First-principles data

NaCdAs (space group Pnma) was studied in r2SCAN+rVV10, where its heat of formation equals -0.49 eV atom⁻¹.
rhombohedral CGe$_2$Si$_2$ (space group No. 160) was studied in LDA (remark: doubtful: it includes the strain energy of another functional's geometry), where its heat of formation equals 0.42 eV atom⁻¹.
Within r2SCAN, orthorhombic NaZn$_2$(SeO$_3$)$_2$(OH) (space group No. 62) is found to have a heat of formation of -1.31 eV atom⁻¹.
MgHg2S3 (space group Immm) was studied in PET-OMAD-S (machine-learned potential), where its heat of formation equals -0.50 eV atom⁻¹.